DFT results

Sr3Cr2O8 [R-3m] was studied in revPBE+D3, where its μ_spin(Cr) equals 0.73 Bohr magnetons.

Within DFT-PBEsol, Cr3Si [Pm-3n] is found to have a μ_spin(Cr) of 0.00 Bohr magnetons.

zircon-type yttrium chromate(V) was studied in r2SCAN+D3 (remark: D3 may have made this false), where its μ_spin(Cr) equals 0.80 Bohr magnetons.

Cr2SiO4 [Fddd] was studied in AM05 (remark: it relaxed far from the starting structure), where its μ_spin(Cr) equals 1.49 Bohr magnetons.